formula, symmetry, system, functional, remark, result
ScP3O9, Cc, -, r2SCAN shifted to the HSE06 gap, -, "E_onset (direct absorption, α = 1/μm) 7.44 eV; calculated excess of the optical onset over the energy gap 0.05 eV; E_onset (direct absorption, α = 10/μm) 7.56 eV; direct optical absorption coefficient α at λ = 589 nm 0.00 per μm; maximum theoretical PV efficiency for a 0.5-micrometer-thick absorber (direct absorption only) 0.0 %"
tetragonal La2CoO4, I4/mmm, -, r2SCAN+U, -, EFG Vzz (La) -17.0 ×10²¹ V/m²; quadrupole asymmetry parameter for lanthanum 0.00; absolute value of eQV_zz/h at the lanthanum nucleus 84.7 MHz; maximum lanthanum nuclear quadrupole resonance (NQR) frequency 18.2 MHz; EFG Vzz (Co) -11.3 ×10²¹ V/m²; quadrupole asymmetry parameter for cobalt 0.00
Pd6Cu5In, Cmmm, -, DFT-r2SCAN, -, unscreened Drude plasma energy 5.45 eV; unscreened plasma energy (minimum over polarisation directions) 5.38 eV; plasmonic quality factor −ε1/ε2 at 633 nm 0.53; solar absorptivity of the opaque material 36 %; VLT (10 nm film) 27 %; width of the hyperbolic region 0.00 eV
Ca2AlSn3Ge4, Cm, -, PET-MAD-S 1.6 (machine-learned potential), doubtful: it relaxed to a cell whose proportions differ from the given one's by over 8%, formation energy per atom -0.22 eV/atom
Ti4IrPd, P4/mmm, -, DFT-r2SCAN, -, DOS at the Fermi level 0.53 per eV per atom
Rb3PuF6, C2, -, DFT-r2SCAN, -, Pu magnetic moment 4.36 Bohr magnetons
Sr2InSn, P2_1/m, -, DFT-r2SCAN, -, "ε″ (interband, 0.5 eV) 3.1; ε″ (interband, 0.75 eV) 5.6; ε″ (interband, 1 eV) 7.6; ε″ (interband, 1.25 eV) 14; ε″ (interband, 1.5 eV) 13; ε″ (interband, 2 eV) 18"
Ba3P6O6N8, P-3, "N vacancy defect, site 6g at 0.02 0.33 0.4", r2SCAN with HSE06 band edges, further charges may be stable, charge-state transition level (3-/2-) referenced to the VBM 5.08 eV; charge-state transition level (3-/2-) under the CBM 0.95 eV
Cs3MgSn2Cl9, P-3m1, -, r2SCAN+rVV10, -, mean atoms-in-molecules (AIM) basin volume for Cs 39.3 Å3; mean atoms-in-molecules (AIM) basin volume for Mg 5.5 Å3; mean atoms-in-molecules (AIM) basin volume for Sn 20.7 Å3; mean atoms-in-molecules (AIM) basin volume for Cl 32.9 Å3
SrEu2Al6Ge6, P-31m, -, PET-OMat-S (machine-learned potential), without LO-TO splitting, maximum zone-center phonon frequency (no LO-TO splitting) 284 cm^-1
Ca3Zn3Ga8, Immm, -, DFT-r2SCAN, -, magnetization M 0.00 μB/atom
vanadium nitride (VN), I4_1md, n-type carriers, r2SCAN + SOC, "The undoped crystal's own electrons and holes change the coefficient by 10 μV/K or more up to 10¹⁹ per cm³ at 300 K, up to 10²⁰ at 600 K and up to 10²¹ at 900 K, and the second set's often at heavier doping and lower temperature too. Those values, of which some even have their sign reversed, hang on the gap, and on giving electrons and holes the same relaxation time. r2SCAN usually makes a gap too narrow. HSE06 gives these bands a gap of 0.34 eV", Seebeck coefficient S at T = 300 K and doping concentration 1e+18 cm⁻³ 75 μV K⁻¹; Seebeck coefficient S at T = 300 K and doping concentration 1e+19 cm⁻³ -122 μV K⁻¹; Seebeck coefficient S at T = 300 K and doping concentration 1e+20 cm⁻³ -242 μV K⁻¹; Seebeck coefficient S at T = 300 K and doping concentration 1e+21 cm⁻³ -100 μV K⁻¹
KHgCl3, Pnma, -, DFT-HSE06, -, calculated lowest direct bandgap 3.83 eV
amorphous Al2O3, -, Hf on Al's site, DFT-HSE06, this method missed its lab check; a learned potential made the glass, "1σ site-to-site variation in the vertical trap level above EV, charge state change 0 to +1 0.49 eV; 1σ site-to-site variation in the vertical trap level above EV, charge state change -1 to 0 0.53 eV"
cubic cesium manganese chloride, -, -, HLE17, -, largest local magnetic moment (spin contribution) 4.578 Bohr magnetons
BeCdSeTe, Pmm2, +0.5% biaxial strain in the (100) plane, optPBE-vdW, -, minimum optical phonon frequency ω_min at the Γ point (imaginary modes negative) 63.56 cm^-1
BaSeS2, P-421m, electrons, HSE06 + SOC, -, maximum PF/τ at 300 K 7.6 ×10¹⁰ W/(m K² s); maximum PF/τ at 600 K 23 ×10¹⁰ W/(m K² s); maximum PF/τ at 900 K 40 ×10¹⁰ W/(m K² s)
Ti3C, Immm, -, "r2SCAN+DMFT at 600 K with a fixed double counting, paramagnetic", -, PM-state E_gap (DMFT) 0.0 eV; DMFT mass renormalization 1.16; electronic specific heat coefficient γ per formula unit from dynamical mean-field theory 9.6 mJ/(mol K²); instantaneous on-site magnetic moment m_inst (DMFT) 1.58 Bohr magnetons; DMFT local moment m_loc on long timescales 0.11 Bohr magnetons
RbBaP, F-43m, -, DFT-HSE06, -, V/N 39.2 Å³ per atom
Hf5Si4, P4_12_12, "Ti-for-Hf substitution (6-fold site), 1 in 20", DFT-r2SCAN, -, "lattice constant a 7.018 Å; c-axis length 12.80 Å; doped-site bond distance d_avg, averaged over the 6 nearest neighbours 2.606 Å; relative change in volume per atom -0.800 %"
Hf2TiZn3, P4/mmm, -, DFT-r2SCAN, -, Hf 5d electron count per atom (filled states) 3.6; barycentre of the filled part of the Hf 5d band referenced to the Fermi energy -1.95 eV; Ti 3d electron count per atom (filled states) 3.2; barycentre of the filled part of the Ti 3d band referenced to the Fermi energy -1.41 eV; Zn 3d electron count per atom (filled states) 9.9; barycentre of the filled part of the Zn 3d band referenced to the Fermi energy -7.39 eV
Co21Ge2B6, Fm-3m, -, DFT-r2SCAN, -, EFG Vzz (Ge) 0.00 ×10²¹ V/m²; EFG Vzz (B) 0.38 ×10²¹ V/m²; quadrupole asymmetry parameter for boron 0.00; absolute value of eQV_zz/h at the boron nucleus 0.374 MHz; maximum boron nuclear quadrupole resonance (NQR) frequency 0.187 MHz
MgIn2Sn5, Imm2, 119Sn Mössbauer effect, DFT-r2SCAN, -, mean isomer shift δ with respect to CaSnO3 or SnO2 2.82 mm/s
TiHf2O6, P-31m, -, HSE06+BSE, -, lowest direct exciton binding energy 0.409 eV; photon energy of the first optically allowed exciton resonance 3.406 eV; refractive index n at 589 nm with electron-hole interaction 2.417